Q: What does r2SCAN + spin-orbit coupling give for MgTi2Co3 [P4/mmm]?
A: The μ₀M_spin is 0.20 T.

Q: What does DFT-r2SCAN give for a neutral iron-site vacancy in eta carbide (Fe2C) (Fe-rich)?
A: The formation energy before relaxation is 1.84 eV and the ΔM_tot is -2.2 μB.

Task: estimate the DFT-HSE06 result for cupric metaphosphate (CuP2O6) [P2/c].
Answer: calculated direct gap E_g^dir 4.44 eV, mass density 3.19 g/cc and formation energy ΔE_cp relative to the most competing phases 40 meV atom⁻¹

Task: estimate the r2SCAN+rVV10 result for Tl2PaBr6 [P21/c].
Answer: maximum phonon frequency 205 1/cm, highest zone-centre LO frequency 205 1/cm, mean phonon frequency 81 1/cm, Debye temperature from the mean phonon frequency 156 K, widest gap in the phonon density of states 57 1/cm and phonon zero-point energy E_ZP 15.1 meV atom⁻¹